Simulation summary

hafnium oxide (Pca21, orthorhombic), complex formed by Mg replacing Hf and Y replacing Hf (MgHf–YHf) | HSE06 (remark: the host may rearrange around Mg_Hf(0)) | complex binding energy (positive means attraction) for neutral defects: 1.07 eV